DFT results

hexagonal EuCu$_{2}$Ga$_{3}$ in P6/mmm, #191
functional: r²SCAN
ΔH$_{f}$: -0.39 eV atom⁻¹

tetragonal CaLa$_{2}$Au$_{3}$ in P4/mmm, #123
functional: r²SCAN
maximum ρλ over the transport axes: 19.1 ×10⁻¹⁶ Ω m²

monoclinic Mg$_{8}$IrAu$_{2}$ in C2/m, #12
functional: r²SCAN
λ$_{dip}$ (reflectance): 570 nm
reflectivity at the bottom of the spectral dip: 59 %

YCoTeO6 in P-31c
functional: r²SCAN+U
static k value: 11.9

hexagonal close-packed nickel, strained +3% in shear between [1$\bar{1}$00] and [11$\bar{2}$0]
functional: CHGNet 0.3.0 (machine-learned potential)
remark: without LO-TO splitting
highest-frequency Γ mode without LO–TO splitting: 283 1/cm

monoclinic TaNb$_{6}$Rh$_{2}$ in C2/m, #12
functional: r²SCAN
ħω_p: 4.07 eV
rms Fermi velocity ⟨v_F²⟩^(1/2): 3.87 ×10⁵ m/s
ρλ: 12.9 ×10⁻¹⁶ Ω m²
minimum plasma energy ħω_p: 3.97 eV
ω$_{p}$,max: 4.12 eV
product of resistivity and electron mean free path along the most favourable axis: 12.3 ×10⁻¹⁶ Ω m²

amorphous Lu$_{2}$O$_{3}$-doped HfO$_{2}$ (22 mol% Lu$_{2}$O$_{3}$)
functional: r²SCAN+rVV10
remark: a learned potential made the glass
Cahill-Pohl lower limit to the thermal conductivity at 300 K: 0.86 W m-1 K-1
high-temperature k$_{min}$ from the Cahill model: 0.94 W m-1 K-1
longitudinal speed of sound: 4.50 km s⁻¹
shear-wave velocity V$_{S}$: 2.37 km s⁻¹

trigonal NbW$_{3}$Se$_{7}$Te in P3m1, #156
functional: HSE06+D3(BJ)
remark: doubtful: it includes the strain energy of another functional's geometry
ΔH$_{f}$: -0.62 eV atom⁻¹